Formula, Symmetry, Case, Functional, Remark, Result
S4I2O15, P1, -, r²SCAN+rVV10, without LO-TO splitting, highest zone-center phonon 1433 cm⁻¹
KPbDyBr6, P-31c, -, r²SCAN+rVV10 shifted to the HSE06 gap, -, refractive index at long wavelengths 1.88; electronic permittivity 3.55; refractive index at 589 nm 1.94; birefringence at long wavelengths 0.050; birefringence at 589 nm 0.059; Abbe number 22
AgSnIrS3, Cmcm, -, r2SCAN meta-GGA, -, bulk over shear modulus 2.53; longitudinal sound speed 4.22 km/s; transverse sound speed 2.15 km/s; mean sound speed 2.41 km/s; Debye temperature 259 K; minimum lattice thermal conductivity 0.62 W/(m K)
Sr2Pt2Sb, Immm, -, r²SCAN+rVV10, "metallic, and in good metals electrons carry most of the heat", bulk over shear modulus 2.17; longitudinal sound speed 3.77 km/s; transverse sound speed 2.01 km/s; mean sound speed 2.25 km/s; Debye temperature 231 K; minimum lattice thermal conductivity 0.51 W/(m K)
TiAsO4, Cm, -, r²SCAN+U, -, calculated least direct gap slope with log volume -2.03 eV; hydrostatic bulk modulus 80.8 GPa
MnPtSe2S2, P21/m, "SL with (m, n) = (2, 2)", HSE06 hybrid DFT, -, calculated band gap 0.00 eV
Mg3CdF8, Cmmm, +3% biaxial strain parallel to (100), DFT (PBEsol), -, electron effective mass 0.56 electron masses
ZrSe3, P21/m, uniaxially strained by +2% along [010], r²SCAN+D3(BJ), -, lowest optical phonon at the zone centre (negative if imaginary) 46.88 cm⁻¹